Computed values

compound & symmetry & case & functional & result \\
\hline
hexagonal Sc$_2$O$_2$S & P6$_3$/mmc, no. 194 & n-type carriers & r2SCAN + spin-orbit coupling & thermopower at 900 K for a doping level of 1e+18 cm⁻³ -673 μV K⁻¹; thermopower at 900 K for a doping level of 1e+19 cm⁻³ -475 μV K⁻¹; thermopower at 900 K for a doping level of 1e+20 cm⁻³ -280 μV K⁻¹; thermopower at 900 K for a doping level of 1e+21 cm⁻³ -110 μV K⁻¹ \\
TeSO4 & Ima2 & electrons & r2SCAN + spin-orbit coupling & thermopower at 900 K for a doping level of 1e+18 cm⁻³ -735 μV K⁻¹; thermopower at 900 K for a doping level of 1e+19 cm⁻³ -537 μV K⁻¹; thermopower at 900 K for a doping level of 1e+20 cm⁻³ -339 μV K⁻¹; thermopower at 900 K for a doping level of 1e+21 cm⁻³ -147 μV K⁻¹ \\
low clinoenstatite MgSiO$_3$ & - & n-type carriers & HSE06 + spin-orbit coupling & thermopower at 900 K for a doping level of 1e+18 cm⁻³ -529 μV K⁻¹; thermopower at 900 K for a doping level of 1e+19 cm⁻³ -332 μV K⁻¹; thermopower at 900 K for a doping level of 1e+20 cm⁻³ -152 μV K⁻¹ \\
La2OSeF2 & R-3m & holes & HSE06 + spin-orbit coupling & thermopower at 900 K for a doping level of 1e+18 cm⁻³ 673 μV K⁻¹; thermopower at 900 K for a doping level of 1e+19 cm⁻³ 476 μV K⁻¹; thermopower at 900 K for a doping level of 1e+20 cm⁻³ 282 μV K⁻¹; thermopower at 900 K for a doping level of 1e+21 cm⁻³ 124 μV K⁻¹ \\
monoclinic PtSnSe$_4$ & C2/m, no. 12 & holes & HSE06 + spin-orbit coupling & thermopower at 900 K for a doping level of 1e+18 cm⁻³ 513 μV K⁻¹; thermopower at 900 K for a doping level of 1e+19 cm⁻³ 360 μV K⁻¹; thermopower at 900 K for a doping level of 1e+20 cm⁻³ 183 μV K⁻¹; thermopower at 900 K for a doping level of 1e+21 cm⁻³ 75 μV K⁻¹ \\
Sr4BiNTe & I4mm & holes & HSE06 + spin-orbit coupling & thermopower at 900 K for a doping level of 1e+18 cm⁻³ 550 μV K⁻¹; thermopower at 900 K for a doping level of 1e+19 cm⁻³ 376 μV K⁻¹; thermopower at 900 K for a doping level of 1e+20 cm⁻³ 200 μV K⁻¹; thermopower at 900 K for a doping level of 1e+21 cm⁻³ 68 μV K⁻¹ \\
triclinic Zn$_2$(HPO$_3$)$_2$·5H$_2$O & P-1, no. 2 & n-type carriers & r2SCAN + spin-orbit coupling & thermopower at 900 K for a doping level of 1e+18 cm⁻³ -648 μV K⁻¹; thermopower at 900 K for a doping level of 1e+19 cm⁻³ -450 μV K⁻¹; thermopower at 900 K for a doping level of 1e+20 cm⁻³ -256 μV K⁻¹; thermopower at 900 K for a doping level of 1e+21 cm⁻³ -72 μV K⁻¹ \\
orthorhombic MgTeO$_3$ & Pnma, no. 62 & n-type carriers & HSE06 + spin-orbit coupling & thermopower at 900 K for a doping level of 1e+18 cm⁻³ -775 μV K⁻¹; thermopower at 900 K for a doping level of 1e+19 cm⁻³ -576 μV K⁻¹; thermopower at 900 K for a doping level of 1e+20 cm⁻³ -378 μV K⁻¹; thermopower at 900 K for a doping level of 1e+21 cm⁻³ -182 μV K⁻¹ \\